Calculated properties

Within r2SCAN, ZnPtHfSc (F-43m, no. 216) is found to have an unscreened plasma energy of the conduction electrons of 4.68 eV, a lowest plasmon energy of 14.02 eV, a plasmonic figure of merit −ε′/ε″ at 633 nm of 0.28, a solar absorptance αs (opaque) of 46 %, a visible light transmission (VLT) through a 10 nm film of 51 % and a mean imaginary dielectric constant ε₂ due to interband transitions at wavelengths of 800 to 2500 nm of 31. Within r2SCAN, BaTiIr (P4/nmm) is found to have an unscreened plasma energy of the conduction electrons of 2.32 eV, a minimum Drude plasma frequency over polarization directions of 1.10 eV, a lowest plasmon energy of 10.08 eV, a plasmonic figure of merit −ε′/ε″ at 633 nm of 0.08, a solar absorptance αs (opaque) of 53 % and a visible light transmission (VLT) through a 10 nm film of 42 %. BiInZr (I4/mmm, no. 139) was studied in r²SCAN+rVV10, where its unscreened plasma energy of the conduction electrons equals 3.42 eV, its minimum Drude plasma frequency over polarization directions equals 2.33 eV, its lowest plasmon energy equals 14.74 eV, its solar absorptance αs (opaque) equals 43 %, its visible light transmission (VLT) through a 10 nm film equals 20 % and its spectral extent of optical hyperbolicity equals 0.00 eV. Within r2SCAN, Au4Y3Ge2 (C2/m, no. 12) is found to have an unscreened plasma energy of the conduction electrons of 3.05 eV, a minimum Drude plasma frequency over polarization directions of 2.56 eV, a lowest plasmon energy of 13.37 eV, a plasmonic figure of merit −ε′/ε″ at 633 nm of 0.19, a solar absorptance αs (opaque) of 43 % and a visible light transmission (VLT) through a 10 nm film of 30 %. In3NiBa (I4mm, no. 107) was studied in r2SCAN, where its unscreened plasma energy of the conduction electrons equals 4.62 eV, its minimum Drude plasma frequency over polarization directions equals 4.27 eV, its lowest plasmon energy equals 10.79 eV, its plasmonic figure of merit −ε′/ε″ at 633 nm equals 0.19, its solar absorptance αs (opaque) equals 40 % and its visible light transmission (VLT) through a 10 nm film equals 30 %. Within r2SCAN, Sn4CuPd3Ca2 (P-4m2, no. 115) is found to have an unscreened plasma energy of the conduction electrons of 5.18 eV, a minimum Drude plasma frequency over polarization directions of 3.73 eV, a lowest plasmon energy of 12.34 eV, a plasmonic figure of merit −ε′/ε″ at 633 nm of 1.2, a solar absorptance αs (opaque) of 32 % and a visible light transmission (VLT) through a 10 nm film of 45 %. CaIr4B4 (P42/nmc) was studied in r2SCAN, where its unscreened plasma energy of the conduction electrons equals 3.97 eV, its minimum Drude plasma frequency over polarization directions equals 3.07 eV, its lowest plasmon energy equals 21.73 eV, its solar absorptance αs (opaque) equals 45 %, its visible light transmission (VLT) through a 10 nm film equals 21 % and its spectral extent of optical hyperbolicity equals 0.00 eV. GaCo7 (Fm-3m, no. 225) was studied in r2SCAN, where its unscreened plasma energy of the conduction electrons equals 4.42 eV, its lowest plasmon energy equals 12.81 eV, its plasmonic figure of merit −ε′/ε″ at 633 nm equals 0.58, its solar absorptance αs (opaque) equals 32 %, its visible light transmission (VLT) through a 10 nm film equals 25 % and its mean imaginary dielectric constant ε₂ due to interband transitions at wavelengths of 800 to 2500 nm equals 59. EuMo2Ge2N (P4/mmm) was studied in r2SCAN, where its unscreened plasma energy of the conduction electrons equals 3.60 eV, its minimum Drude plasma frequency over polarization directions equals 2.79 eV, its lowest plasmon energy equals 18.10 eV, its solar absorptance αs (opaque) equals 46 %, its visible light transmission (VLT) through a 10 nm film equals 19 % and its spectral extent of optical hyperbolicity equals 0.00 eV. Within r2SCAN, Pd2La4O (I4/mmm, no. 139) is found to have an unscreened plasma energy of the conduction electrons of 2.76 eV, a minimum Drude plasma frequency over polarization directions of 1.71 eV, a lowest plasmon energy of 11.49 eV, a solar absorptance αs (opaque) of 49 %, a visible light transmission (VLT) through a 10 nm film of 35 % and a spectral extent of optical hyperbolicity of 0.00 eV. Within r²SCAN+rVV10, PdLaSb2 (P4/nmm, no. 129) is found to have an unscreened plasma energy of the conduction electrons of 3.82 eV, a minimum Drude plasma frequency over polarization directions of 1.99 eV, a plasmonic figure of merit −ε′/ε″ at 633 nm of 0.09, a solar absorptance αs (opaque) of 43 %, a visible light transmission (VLT) through a 10 nm film of 37 % and a mean imaginary dielectric constant ε₂ due to interband transitions at wavelengths of 800 to 2500 nm of 33. Ir4GeSi3 (Pm, no. 6) was studied in r2SCAN, where its unscreened plasma energy of the conduction electrons equals 4.32 eV, its minimum Drude plasma frequency over polarization directions equals 2.36 eV, its lowest plasmon energy equals 22.52 eV, its solar absorptance αs (opaque) equals 55 %, its visible light transmission (VLT) through a 10 nm film equals 39 % and its spectral extent of optical hyperbolicity equals 0.52 eV.